DFT results

When ZnNiFe$_{4}$O$_{8}$ (#160) (temperature: 600 K) is calculated with r2SCAN+U, the κ$_{L}$ along a in a single 100 nm grain is 2.7 W/m·K, the intragrain lattice thermal conductivity along b for a grain size of 100 nm is 2.7 W/m·K and the phonon thermal conductivity in the c direction inside one 100 nm grain is 2.1 W/m·K.
We ran r²SCAN on SrBi2O6 (P63/mcm) (at 600 K) and found that its κ$_{L}$ along a in a single 100 nm grain is 2.5 W/m·K, its intragrain lattice thermal conductivity along b for a grain size of 100 nm is 2.5 W/m·K and its phonon thermal conductivity in the c direction inside one 100 nm grain is 1.4 W/m·K.
When Ag$_{2}$GaAlS$_{4}$ (#82) (temperature: 300 K) is calculated with r²SCAN, the κ$_{L}$ along a in a single 100 nm grain is 0.78 W/m·K, the intragrain lattice thermal conductivity along b for a grain size of 100 nm is 0.78 W/m·K and the phonon thermal conductivity in the c direction inside one 100 nm grain is 0.65 W/m·K.
When FeZr$_{3}$F$_{15}$ (#167) (temperature: 300 K) is calculated with r2SCAN+U, the κ$_{L}$ along a in a single 100 nm grain is 2.6 W/m·K, the intragrain lattice thermal conductivity along b for a grain size of 100 nm is 2.6 W/m·K and the phonon thermal conductivity in the c direction inside one 100 nm grain is 3.9 W/m·K.
When Zn$_{2}$Sn$_{2}$As$_{3}$P (#5) (temperature: 600 K) is calculated with r2SCAN+rVV10, the κ$_{L}$ along a in a single 100 nm grain is 3.9 W/m·K, the intragrain lattice thermal conductivity along b for a grain size of 100 nm is 3.9 W/m·K and the phonon thermal conductivity in the c direction inside one 100 nm grain is 3.8 W/m·K.
When SrAlSiH (P3m1) (at 300 K) is calculated with r²SCAN, the κ$_{L}$ along a in a single 100 nm grain is 7.3 W/m·K, the intragrain lattice thermal conductivity along b for a grain size of 100 nm is 7.3 W/m·K and the phonon thermal conductivity in the c direction inside one 100 nm grain is 3.8 W/m·K.
When Fe$_{2}$SeS (#99) (temperature: 600 K) is calculated with r2SCAN+rVV10, the κ$_{L}$ along a in a single 100 nm grain is 2.7 W/m·K, the intragrain lattice thermal conductivity along b for a grain size of 100 nm is 2.7 W/m·K and the phonon thermal conductivity in the c direction inside one 100 nm grain is 0.44 W/m·K.
When ZnInPS (R3m) (at 600 K) is calculated with r²SCAN, the κ$_{L}$ along a in a single 100 nm grain is 3.2 W/m·K, the intragrain lattice thermal conductivity along b for a grain size of 100 nm is 3.2 W/m·K and the phonon thermal conductivity in the c direction inside one 100 nm grain is 2.9 W/m·K.
When Mg$_{4}$ZnSe$_{5}$ (#160) (temperature: 300 K) is calculated with r2SCAN+rVV10, the κ$_{L}$ along a in a single 100 nm grain is 8.8 W/m·K, the intragrain lattice thermal conductivity along b for a grain size of 100 nm is 8.8 W/m·K and the phonon thermal conductivity in the c direction inside one 100 nm grain is 5.0 W/m·K.
We ran r2SCAN+rVV10 on Cu2MnSiTe4 (I-42m) (at 600 K) and found that its κ$_{L}$ along a in a single 100 nm grain is 1.8 W/m·K, its intragrain lattice thermal conductivity along b for a grain size of 100 nm is 1.8 W/m·K and its phonon thermal conductivity in the c direction inside one 100 nm grain is 1.4 W/m·K.
We ran r2SCAN+rVV10 on Ba2SrCaSb2O (Immm) (at 300 K) and found that its κ$_{L}$ along a in a single 100 nm grain is 2.2 W/m·K, its intragrain lattice thermal conductivity along b for a grain size of 100 nm is 2.0 W/m·K and its phonon thermal conductivity in the c direction inside one 100 nm grain is 0.74 W/m·K.
When PdTiTeO$_{6}$ (#163) (temperature: 300 K) is calculated with r²SCAN, the κ$_{L}$ along a in a single 100 nm grain is 5.9 W/m·K, the intragrain lattice thermal conductivity along b for a grain size of 100 nm is 5.9 W/m·K and the phonon thermal conductivity in the c direction inside one 100 nm grain is 4.7 W/m·K.
We ran r2SCAN+rVV10 on Cu$_{2}$HgGeTe$_{2}$Se$_{2}$ (#5) (temperature: 300 K) and found that its κ$_{L}$ along a in a single 100 nm grain is 1.0 W/m·K, its intragrain lattice thermal conductivity along b for a grain size of 100 nm is 1.2 W/m·K and its phonon thermal conductivity in the c direction inside one 100 nm grain is 1.2 W/m·K.
We ran r²SCAN on SrZnPdF6 (P312) (at 300 K) and found that its κ$_{L}$ along a in a single 100 nm grain is 2.3 W/m·K, its intragrain lattice thermal conductivity along b for a grain size of 100 nm is 2.3 W/m·K and its phonon thermal conductivity in the c direction inside one 100 nm grain is 2.0 W/m·K.
We ran r2SCAN+U on BaV(PO$_{4}$)$_{2}$ (#12) (temperature: 300 K) and found that its κ$_{L}$ along a in a single 100 nm grain is 2.0 W/m·K, its intragrain lattice thermal conductivity along b for a grain size of 100 nm is 3.3 W/m·K and its phonon thermal conductivity in the c direction inside one 100 nm grain is 1.3 W/m·K.
We ran r²SCAN on LiBeN (#14) (temperature: 600 K) and found that its κ$_{L}$ along a in a single 100 nm grain is 6.3 W/m·K, its intragrain lattice thermal conductivity along b for a grain size of 100 nm is 6.3 W/m·K and its phonon thermal conductivity in the c direction inside one 100 nm grain is 11 W/m·K.
When Pt$_{2}$AuS$_{4}$ (#10) (temperature: 300 K) is calculated with r²SCAN, the κ$_{L}$ along a in a single 100 nm grain is 1.5 W/m·K, the intragrain lattice thermal conductivity along b for a grain size of 100 nm is 1.3 W/m·K and the phonon thermal conductivity in the c direction inside one 100 nm grain is 1.1 W/m·K.
When Cs3Ca2MgCl9 (P-3m1) (at 300 K) is calculated with r2SCAN+rVV10, the κ$_{L}$ along a in a single 100 nm grain is 0.84 W/m·K, the intragrain lattice thermal conductivity along b for a grain size of 100 nm is 0.84 W/m·K and the phonon thermal conductivity in the c direction inside one 100 nm grain is 0.81 W/m·K.
When Ba2HfO2S2 (I4/mmm) (at 300 K) is calculated with r²SCAN, the κ$_{L}$ along a in a single 100 nm grain is 3.3 W/m·K, the intragrain lattice thermal conductivity along b for a grain size of 100 nm is 3.3 W/m·K and the phonon thermal conductivity in the c direction inside one 100 nm grain is 0.89 W/m·K.
When ZnAl$_{2}$Se$_{2}$S$_{2}$ (#5) (temperature: 300 K) is calculated with r²SCAN, the κ$_{L}$ along a in a single 100 nm grain is 4.2 W/m·K, the intragrain lattice thermal conductivity along b for a grain size of 100 nm is 4.9 W/m·K and the phonon thermal conductivity in the c direction inside one 100 nm grain is 4.5 W/m·K.
We ran r2SCAN+U on CaMnTeO$_{6}$ (#149) (temperature: 300 K) and found that its κ$_{L}$ along a in a single 100 nm grain is 10 W/m·K, its intragrain lattice thermal conductivity along b for a grain size of 100 nm is 10 W/m·K and its phonon thermal conductivity in the c direction inside one 100 nm grain is 4.0 W/m·K.
We ran r2SCAN+rVV10 on HgZn$_{2}$Se$_{3}$ (#9) (temperature: 300 K) and found that its κ$_{L}$ along a in a single 100 nm grain is 0.98 W/m·K, its intragrain lattice thermal conductivity along b for a grain size of 100 nm is 0.81 W/m·K and its phonon thermal conductivity in the c direction inside one 100 nm grain is 1.1 W/m·K.
When PbB$_{5}$O$_{7}$F$_{3}$ (#36) (temperature: 300 K) is calculated with r²SCAN, the phonon thermal conductivity in the c direction inside one 100 nm grain is 1.6 W/m·K.
We ran r2SCAN+rVV10 on Rb$_{2}$P$_{2}$S$_{6}$ (#71) (temperature: 300 K) and found that its κ$_{L}$ along a in a single 100 nm grain is 1.1 W/m·K, its intragrain lattice thermal conductivity along b for a grain size of 100 nm is 0.41 W/m·K and its phonon thermal conductivity in the c direction inside one 100 nm grain is 0.65 W/m·K.
We ran r²SCAN on In$_{2}$TeO$_{6}$ (#150) (temperature: 600 K) and found that its κ$_{L}$ along a in a single 100 nm grain is 2.8 W/m·K, its intragrain lattice thermal conductivity along b for a grain size of 100 nm is 2.8 W/m·K and its phonon thermal conductivity in the c direction inside one 100 nm grain is 3.1 W/m·K.
When double perovskite La$_{2}$FeCrO$_{6}$ (#14) (temperature: 600 K) is calculated with r2SCAN+U, the κ$_{L}$ along a in a single 100 nm grain is 2.2 W/m·K, the intragrain lattice thermal conductivity along b for a grain size of 100 nm is 2.0 W/m·K and the phonon thermal conductivity in the c direction inside one 100 nm grain is 2.0 W/m·K.
When MgHfO$_{3}$ (#161) (temperature: 600 K) is calculated with r²SCAN, the κ$_{L}$ along a in a single 100 nm grain is 3.7 W/m·K, the intragrain lattice thermal conductivity along b for a grain size of 100 nm is 3.7 W/m·K and the phonon thermal conductivity in the c direction inside one 100 nm grain is 4.2 W/m·K.
When Ca2AlVO5 (Cm) (at 300 K) is calculated with r2SCAN+U, the κ$_{L}$ along a in a single 100 nm grain is 3.5 W/m·K, the intragrain lattice thermal conductivity along b for a grain size of 100 nm is 2.6 W/m·K and the phonon thermal conductivity in the c direction inside one 100 nm grain is 3.7 W/m·K.
When Li$_{7}$VN$_{4}$ (#137) (temperature: 600 K) is calculated with r²SCAN, the κ$_{L}$ along a in a single 100 nm grain is 2.7 W/m·K, the intragrain lattice thermal conductivity along b for a grain size of 100 nm is 2.7 W/m·K and the phonon thermal conductivity in the c direction inside one 100 nm grain is 3.5 W/m·K.
When CsDyS2 (R-3m) (at 600 K) is calculated with r2SCAN+rVV10, the κ$_{L}$ along a in a single 100 nm grain is 1.7 W/m·K, the intragrain lattice thermal conductivity along b for a grain size of 100 nm is 1.7 W/m·K and the phonon thermal conductivity in the c direction inside one 100 nm grain is 0.99 W/m·K.
When CuRuTeO$_{6}$ (#15) (temperature: 300 K) is calculated with r²SCAN, the κ$_{L}$ along a in a single 100 nm grain is 4.6 W/m·K, the intragrain lattice thermal conductivity along b for a grain size of 100 nm is 4.7 W/m·K and the phonon thermal conductivity in the c direction inside one 100 nm grain is 2.6 W/m·K.
We ran r²SCAN on kappa-phase Zr$_{9}$Mo$_{4}$O$_{3}$ (temperature: 600 K) (remark: metallic, and in good metals electrons carry most of the heat; the lattice part leaves out scattering by electrons, so may be too high) and found that its κ$_{L}$ along a in a single 100 nm grain is 3.1 W/m·K, its intragrain lattice thermal conductivity along b for a grain size of 100 nm is 3.1 W/m·K and its phonon thermal conductivity in the c direction inside one 100 nm grain is 4.2 W/m·K.